First-principles data

1. RbNi3O4 (space group P4/mmm): r2SCAN+rVV10 (remark: the magnetic order is undecided) total spin moment 3.05 μB/formula unit